YCoC2 in Amm2 was studied in r2SCAN, where its wavelength (dip in reflectance) equals 570 nm and its reflectance (dip in reflectance) equals 33 %.
orthorhombic La₄SiSbS₂ in Imma was studied in SevenNet-0 (machine-learned potential), where its volume equals 29 Å³ per atom.
Within r2SCAN shifted to the HSE06 gap, monoclinic AgSbSO₂F₆ in P2₁/c is found to have an onset of direct absorption at 1 per μm of 4.35 eV, a theoretical onset above band gap of 0.06 eV, an onset of direct absorption at 10 per μm of 4.72 eV, a direct absorption at 589 nm of 0.00 per μm and an efficiency of an ideal solar cell 0.5 μm thick by direct absorption of 0.0 %.
monoclinic Na₂PuSnCl₈ in P2/m was studied in r2SCAN+rVV10, where its formation energy equals -1.9 eV per atom.
the Bi₂Se₃/MoSe₂ vdW heterojunction was studied in r2SCAN+rVV10 with HSE06 band edges (remark: this method failed a lab check: barrier for holes), where its hole barrier from the lower sheet into the upper equals 0.668 eV.
monoclinic Pd₂ZrTe₃ in P2₁/m was studied in r2SCAN+rVV10, where its resistivity times mean free path along worst axis equals 77.6 ×10⁻¹⁶ Ω m².
Within r2SCAN, K2CdPb in Cmcm is found to have an electronic permittivity of 13.2, an ionic permittivity of 5.10, a refractive index of 3.64, a birefringence of 0.611, a reflectance below the gap of 0.323 and an electronic polarisability of 29.7 Å³ per formula unit.
Within HSE06, SrLa2AlC in P4/mmm is found to have a bulk modulus of 49 GPa.